We ran DFT-r2SCAN on ScPt5 in No. 12 and found that its mean Sc Bader volume is 9.0 Å^3 and its mean Pt Bader volume is 17.0 Å^3. We ran DFT-r2SCAN on Nb5Mo4Cu in P4/mmm and found that its mean Nb Bader volume is 15.1 Å^3, its mean Mo Bader volume is 18.2 Å^3 and its mean Cu Bader volume is 15.1 Å^3. When BaSrYBiO6 in P222 is calculated with DFT-r2SCAN, the mean Ba Bader volume is 23.2 Å^3, the mean Sr Bader volume is 17.6 Å^3, the mean Y Bader volume is 11.9 Å^3, the mean Bi Bader volume is 12.1 Å^3 and the mean O Bader volume is 14.9 Å^3. We ran r2SCAN+rVV10 on Tl2PuSnS4 in No. 10 and found that its mean Tl Bader volume is 29.9 Å^3, its mean Pu Bader volume is 19.5 Å^3, its mean Sn Bader volume is 20.8 Å^3 and its mean S Bader volume is 27.5 Å^3. When Sr2NiRhO5 in Cc is calculated with r2SCAN+U, the mean Sr Bader volume is 15.5 Å^3, the mean Ni Bader volume is 10.1 Å^3, the mean Rh Bader volume is 12.0 Å^3 and the mean O Bader volume is 12.7 Å^3. We ran DFT-r2SCAN on IrPtZn5 in No. 123 and found that its mean Ir Bader volume is 21.6 Å^3, its mean Pt Bader volume is 22.4 Å^3 and its mean Zn Bader volume is 12.4 Å^3. When BaPdV2O8 in P-3 is calculated with DFT-r2SCAN, the mean Ba Bader volume is 23.9 Å^3, the mean Pd Bader volume is 10.5 Å^3, the mean V Bader volume is 7.7 Å^3 and the mean O Bader volume is 15.0 Å^3. When Ti8PdCu3 in No. 123 is calculated with DFT-r2SCAN, the mean Ti Bader volume is 13.1 Å^3, the mean Pd Bader volume is 20.8 Å^3 and the mean Cu Bader volume is 18.1 Å^3. We ran DFT-r2SCAN on Na2ScNpS4 in No. 10 and found that its mean Na Bader volume is 9.3 Å^3, its mean Sc Bader volume is 10.6 Å^3, its mean Np Bader volume is 20.3 Å^3 and its mean S Bader volume is 31.8 Å^3. When Ba5Si2Te in I4/mcm is calculated with DFT-r2SCAN, the mean Ba Bader volume is 34.4 Å^3, the mean Si Bader volume is 41.1 Å^3 and the mean Te Bader volume is 53.7 Å^3. When Y8P3NSe3 in No. 166 is calculated with DFT-r2SCAN, the mean Y Bader volume is 17.9 Å^3, the mean P Bader volume is 31.8 Å^3, the mean N Bader volume is 19.1 Å^3 and the mean Se Bader volume is 32.7 Å^3. When C2H7ClN4S in No. 14 is calculated with r2SCAN+rVV10, the mean C Bader volume is 5.6 Å^3, the mean H Bader volume is 2.9 Å^3, the mean N Bader volume is 15.2 Å^3, the mean S Bader volume is 29.4 Å^3 and the mean Cl Bader volume is 33.2 Å^3. We ran DFT-r2SCAN on FeCo2GaN in No. 123 and found that its mean Fe Bader volume is 10.2 Å^3, its mean Co Bader volume is 10.6 Å^3, its mean Ga Bader volume is 13.3 Å^3 and its mean N Bader volume is 7.7 Å^3. We ran DFT-r2SCAN on Mg3Pt12Bi in P4/mmm and found that its mean Mg Bader volume is 4.9 Å^3, its mean Pt Bader volume is 18.4 Å^3 and its mean Bi Bader volume is 16.4 Å^3. We ran r2SCAN+rVV10 on K2CuAuBr6 in No. 139 and found that its mean K Bader volume is 24.5 Å^3, its mean Cu Bader volume is 12.2 Å^3, its mean Au Bader volume is 19.9 Å^3 and its mean Br Bader volume is 35.8 Å^3. We ran DFT-r2SCAN on Hf4ZnC2S in P-6m2 and found that its mean Hf Bader volume is 13.2 Å^3, its mean Zn Bader volume is 23.8 Å^3, its mean C Bader volume is 14.1 Å^3 and its mean S Bader volume is 20.0 Å^3. We ran r2SCAN+rVV10 on TaSe2 (tantalum(IV) selenide) in No. 42 and found that its mean Ta Bader volume is 13.9 Å^3 and its mean Se Bader volume is 27.0 Å^3. We ran DFT-r2SCAN on MgAgZn in No. 71 and found that its mean Mg Bader volume is 6.4 Å^3, its mean Ag Bader volume is 25.6 Å^3 and its mean Zn Bader volume is 19.7 Å^3. We ran DFT-r2SCAN on Rh4ZnGa3 in No. 166 and found that its mean Rh Bader volume is 16.2 Å^3, its mean Zn Bader volume is 10.3 Å^3 and its mean Ga Bader volume is 10.7 Å^3. When C6H4BrNO2Pb in C2/c is calculated with r2SCAN+rVV10, the mean N Bader volume is 13.7 Å^3, the mean H Bader volume is 5.9 Å^3, the mean Pb Bader volume is 25.8 Å^3, the mean C Bader volume is 9.1 Å^3, the mean O Bader volume is 16.3 Å^3 and the mean Br Bader volume is 40.2 Å^3. When Ti5Ir4Ga in No. 123 is calculated with DFT-r2SCAN, the mean Ti Bader volume is 9.5 Å^3, the mean Ir Bader volume is 21.4 Å^3 and the mean Ga Bader volume is 17.6 Å^3. When Ag5InSn2 in No. 139 is calculated with DFT-r2SCAN, the mean Ag Bader volume is 19.1 Å^3, the mean In Bader volume is 19.6 Å^3 and the mean Sn Bader volume is 22.1 Å^3. When Ba2AsSe4 in No. 11 is calculated with r2SCAN+rVV10, the mean Ba Bader volume is 27.4 Å^3, the mean As Bader volume is 18.9 Å^3 and the mean Se Bader volume is 34.3 Å^3. When TiVCr in No. 107 is calculated with DFT-r2SCAN, the mean Ti Bader volume is 12.3 Å^3, the mean V Bader volume is 14.4 Å^3 and the mean Cr Bader volume is 16.7 Å^3.